Negative charge carriers (e⁻) in BaTiGe2O7 [C2] was studied in HSE06 with spin–orbit coupling (remark: The electrons are so heavy that they may hop rather than move in bands, which the calculation assumes), where its thermoelectric power at 900 K and a carrier density of 1e+18 cm⁻³ equals -812 uV/K, its thermoelectric power at 900 K and a carrier density of 1e+19 cm⁻³ equals -614 uV/K, its thermoelectric power at 900 K and a carrier density of 1e+20 cm⁻³ equals -415 uV/K and its thermoelectric power at 900 K and a carrier density of 1e+21 cm⁻³ equals -212 uV/K. Within r2SCAN with spin–orbit coupling, valence-band holes in wurtsalt ZnZrN2 [P3m1] is found to have a thermoelectric power at 900 K and a carrier density of 1e+18 cm⁻³ of 700 uV/K, a thermoelectric power at 900 K and a carrier density of 1e+19 cm⁻³ of 502 uV/K, a thermoelectric power at 900 K and a carrier density of 1e+20 cm⁻³ of 310 uV/K and a thermoelectric power at 900 K and a carrier density of 1e+21 cm⁻³ of 163 uV/K. Within HSE06 with spin–orbit coupling, valence-band holes in BaZnSi3O8 [P-1] (remark: The holes are so heavy that they may hop rather than move in bands, which the calculation assumes) is found to have a thermoelectric power at 900 K and a carrier density of 1e+18 cm⁻³ of 832 uV/K, a thermoelectric power at 900 K and a carrier density of 1e+19 cm⁻³ of 634 uV/K, a thermoelectric power at 900 K and a carrier density of 1e+20 cm⁻³ of 435 uV/K and a thermoelectric power at 900 K and a carrier density of 1e+21 cm⁻³ of 236 uV/K. Valence-band holes in LaAgOTe [P4/nmm] was studied in r2SCAN with spin–orbit coupling, where its thermoelectric power at 900 K and a carrier density of 1e+18 cm⁻³ equals 608 uV/K, its thermoelectric power at 900 K and a carrier density of 1e+19 cm⁻³ equals 411 uV/K, its thermoelectric power at 900 K and a carrier density of 1e+20 cm⁻³ equals 229 uV/K and its thermoelectric power at 900 K and a carrier density of 1e+21 cm⁻³ equals 98 uV/K.